Calculated properties

| Compound | Symmetry | Case | Functional | Result |
|---|---|---|---|---|
| Ta$_7$Fe$_6$ (01-12) | R-3m | top layer Ta, then Ta and Fe and, on the other side, top layer Ta, then Fe | DFT-r2SCAN | average surface energy 3.04 J/m2; isotropic part of the mean tensile surface stress 3.2 N/m |
| PtAl4Si | P4/mmm | - | r2SCAN+rVV10 | V/N 17.3 Å3/atom |
| BaAuZn$_2$Ga | I4mm | - | DFT-r2SCAN | plasma energy 4.10 eV; √⟨v_F²⟩ 5.02 ×10⁵ m/s; product of resistivity and mean free path 19.5 ×10⁻¹⁶ Ω m²; ω$_p$,min 4.01 eV; maximum Drude plasma frequency 4.29 eV; resistivity × MFP along the best axis 17.9 ×10⁻¹⁶ Ω m² |
| Ta$_2$Co$_3$Si | P6$_3$/mmc | - | DFT-r2SCAN | reflectance at a wavelength of 450 nm 58 %; reflectance at a wavelength of 550 nm 53 %; reflectance at a wavelength of 633 nm 53 %; reflectance at a wavelength of 650 nm 53 % |